Computed values

triclinic WCuO4 | r²SCAN | high-frequency edge of the phonon DOS: 938 cm^-1 | highest LO phonon frequency at Γ: 938 cm^-1 | centroid of the phonon DOS: 384 cm^-1 | θD (from mean phonon frequency): 736 K | width of the largest phonon bandgap: 27 cm^-1 | ZPVE: 71.3 meV per atom
MnRb2Te2 [Ibam] | r2SCAN+rVV10 | high-frequency edge of the phonon DOS: 201 cm^-1 | highest LO phonon frequency at Γ: 201 cm^-1 | centroid of the phonon DOS: 92 cm^-1 | θD (from mean phonon frequency): 177 K | width of the largest phonon bandgap: 29 cm^-1 | ZPVE: 17.2 meV per atom
Zr5C4N [R-3m] | r²SCAN | high-frequency edge of the phonon DOS: 673 cm^-1 | centroid of the phonon DOS: 367 cm^-1 | θD (from mean phonon frequency): 703 K | width of the largest phonon bandgap: 26 cm^-1 | ZPVE: 68.2 meV per atom | cv at 298 K: 0.365 J g⁻¹ K⁻¹
ScPtSi [Pnma] | r²SCAN | high-frequency edge of the phonon DOS: 388 cm^-1 | centroid of the phonon DOS: 202 cm^-1 | θD (from mean phonon frequency): 387 K | width of the largest phonon bandgap: 43 cm^-1 | ZPVE: 37.5 meV per atom | cv at 298 K: 0.254 J g⁻¹ K⁻¹
MnBi2Te4 [R-3m] | r2SCAN+rVV10 (remark: may be too low, without LO-TO splitting) | high-frequency edge of the phonon DOS: 161 cm^-1
In2ZnCu2S5 [Cm] | r²SCAN | high-frequency edge of the phonon DOS: 353 cm^-1 | centroid of the phonon DOS: 194 cm^-1 | θD (from mean phonon frequency): 371 K | width of the largest phonon bandgap: 71 cm^-1 | ZPVE: 36.0 meV per atom | cv at 298 K: 0.392 J g⁻¹ K⁻¹
K4RuN6O12 [R-3] | r²SCAN | high-frequency edge of the phonon DOS: 1402 cm^-1 | centroid of the phonon DOS: 470 cm^-1 | θD (from mean phonon frequency): 902 K | width of the largest phonon bandgap: 439 cm^-1 | ZPVE: 87.4 meV per atom | cv at 298 K: 0.741 J g⁻¹ K⁻¹
Cr2Al3Y3O12 [Ia-3d] | r2SCAN+U | high-frequency edge of the phonon DOS: 845 cm^-1 | centroid of the phonon DOS: 418 cm^-1 | θD (from mean phonon frequency): 801 K | width of the largest phonon bandgap: 50 cm^-1 | ZPVE: 77.7 meV per atom | cv at 298 K: 0.551 J g⁻¹ K⁻¹